Computed values

According to r²SCAN+rVV10, dolomite-type BaTi(BO3)2 has a magnetic moment of 0.00 μB per atom. According to rev-vdW-DF2, orthorhombic Sr2CuO3 (Immm) has a magnetic moment of 0.00 μB per atom. At the DFT (PBE) level, LaBiCu2S4 (Pc) shows a magnetic moment of 0.00 μB per atom. According to DFT (r2SCAN), monoclinic RbCuH2 (C2/c) has a magnetic moment of 0.00 μB per atom. At the DFT (r2SCAN) level, hexagonal Li2NiN (P6/mmm) shows a magnetic moment of 0.00 μB per atom. At the DFT (PBE) level, cubic Cs3CuF6 (Fm-3m) shows a magnetic moment of 0.00 μB per atom. According to DFT (r2SCAN), tetragonal Zr4CSb2 (I4/mmm) has a magnetic moment of 0.00 μB per atom. At the DFT (PBEsol) level, monoclinic CoZnO2 (Cm) (-3% isotropic strain within the (001) plane) shows a magnetic moment of 0.75 μB per atom. According to r²SCANh, calcite-type CrBO3 has a magnetic moment of 0.00 μB per atom. According to DFT (r2SCAN), KNiCoTe2 (I-4m2) has a magnetic moment of 0.00 μB per atom. At the r²SCAN+rVV10 level, rhombohedral Y2CF2 (R-3m) shows a magnetic moment of 0.00 μB per atom. According to LAK, monoclinic NaMg4AlP4 (C2/m) has a magnetic moment of 0.00 μB per atom.